crystal  space group  case  method  remark  result
(NH4)2W3(S2)6S  P31m  -  HSE06+D3  -  magnetization M 0.00 μB per atom
monoclinic ZrO2  P2_1/c  missing O atom complexed with a missing Zr atom (v_O–v_Zr)  PBE0  the host may rearrange around v_O–v_Zr(0); the host may rearrange around v_Zr(-2); v_Zr can rearrange into a lower defect  binding energy (energy cost of separating the pair) for v_O²⁺ + v_Zr²⁻ ⇌ (v_O-v_Zr)⁰ 2.37 eV
AgHg2AlTe4  I-42m  start: r²SCAN, carriers: electrons  G₀W₀@r²SCAN, with spin-orbit coupling where it matters, averaged at 300 K, over all directions  -  average electron effective mass (G0W0) 0.07 m_0
CaCu2S2  P-3m1  -  r²SCAN  -  n(Cu 3d) per atom summed over filled states 9.8; centre of gravity of the occupied Cu 3d states with respect to the top of the valence band -2.13 eV; n(S 3p) per atom summed over filled states 5.2; centre of gravity of the occupied S 3p states with respect to the top of the valence band -4.25 eV
Ba4Pt2Cl  R-3m  -  r²SCAN+rVV10  -  n(Ba 5p) per atom summed over filled states 6.0; normalized first moment of the occupied Ba 5p projected density of states about E_F -14.16 eV; n(Pt 5d) per atom summed over filled states 9.5; normalized first moment of the occupied Pt 5d projected density of states about E_F -2.98 eV; n(Cl 3p) per atom summed over filled states 5.8; normalized first moment of the occupied Cl 3p projected density of states about E_F -5.97 eV
YGa4BN6  P3m1  -  PBEsol  -  m_h* (harmonic average over directions) 1.135 m_0
CdZn2SSe2  Imm2  -  PBEsol  -  cell volume per atom 23.1 Å³ per atom
Gd2S3-type Y2O3  Pnma  self-trapped hole  r²SCAN  -  self-trapping energy 0.57 eV; trap level above the valence band edge 1.88 eV; lattice deformation energy 1.31 eV
Cu3VO4  C2  -  r²SCAN+U  -  formation energy per atom -1.34 eV atom⁻¹
K3BiSe4  C2/m  on the lattice of Ag3BiSe4  PBEsol  -  DOS within ~0.2 eV of E_F 0.731 states/eV per atom
SrCaMgF6  P-31c  -  r²SCAN  -  formation energy per atom -4.03 eV atom⁻¹
BaTcO4Br  C2/m  -  r²SCAN+rVV10 shifted to the HSE06 gap  -  index of refraction along b at a wavelength of 589 nm 2.00; refractive index (589 nm, nearly ⊥ ab plane) 2.04; 589 nm refractive index along an indicatrix axis inclined at 3° to a 2.10
Bi2S3  R-3m  -  r²SCAN + SOC  The undoped crystal's own electrons and holes change the coefficient by 10 μV/K or more up to 10¹⁹ per cm³ at 600 K and up to 10²⁰ at 900 K, and the second set's often at heavier doping and lower temperature too. Those values, of which some even have their sign reversed, hang on the gap, and on giving electrons and holes the same relaxation time. r2SCAN usually makes a gap too narrow. HSE06 gives these bands a gap of 0.61 eV  ratio of electrical conductivity to relaxation time at room temperature without doping 0.00066 ×10¹⁸ per Ω m s; ratio of electrical conductivity to relaxation time at 600 K without doping 0.10 ×10¹⁸ per Ω m s; ratio of electrical conductivity to relaxation time at 900 K without doping 0.75 ×10¹⁸ per Ω m s
K3Ce2TiSe6  C2/m  -  r²SCAN+rVV10  -  cell volume per atom 28.9 Å³ per atom
SrAg2PbBr6  R-3  -  r²SCAN+rVV10  -  CBM effective mass 0.72 m_0
wurtzite-kesterite Ag2ZnSiS4  -  (010) surface, top layer S, then AgZnS  r²SCAN  -  surface energy per unit area 0.28 J/m2
Hf4AuC2S  P-6m2  -  HSE03  -  cell volume per atom 15.7 Å³ per atom
Ga8Se5S3  P3m1  -  LDA  -  CBM effective mass 0.17 m_0
CeB4O6(OH)2Cl  Cc  -  r²SCAN+U  -  m_e* (DOS) 32 m_0; effective density of states in the conduction band at room temperature 4.4e+21 per cm³; ΔE to next CB (same spin) 0.00 eV; separation between E_c↑ and E_c↓ 0.88 eV; valence-band density-of-states effective mass 26 m_0; effective density of states for holes at room temperature 3.2e+21 per cm³
ZrPN3  C2/c  -  r²SCAN  -  zz component of the P electric-field-gradient tensor in its principal axis system -4.84 ×10²¹ V/m²; asymmetry parameter of the electric field gradient at P 0.49
calcite-type ScBO3  -  evaluated at temperature T = 600 K  r²SCAN  -  a-axis lattice thermal conductivity of a single 100 nm grain 7.2 W/m-K; lattice thermal conductivity κ_L of an individual 100 nm crystallite along the b axis 7.2 W/m-K; c-axis lattice thermal conductivity of a single 100 nm grain 6.3 W/m-K
MnTiVSe4  Cm  -  r²SCAN  -  m_e* (DOS) 3.7 m_0; effective density of states in the conduction band at room temperature 1.8e+20 per cm³; ΔE to next CB (same spin) 0.48 eV; hole mass 2.9 m_0; valence-band density-of-states effective mass 4.5 m_0; effective density of states for holes at room temperature 2.4e+20 per cm³
Mn2FeNiN  P4/mmm  -  r²SCAN + SOC  -  magnetocrystalline anisotropy constant -0.68 MJ/m³; magneto-crystalline anisotropy energy E_MCA -0.062 meV per magnetic atom; net spin magnetization 2.13 T
YCu2Zn5  Immm  -  r²SCAN  -  R(450 nm) 55 %; R(550 nm) 68 %; R(633 nm) 75 %; R(650 nm) 76 %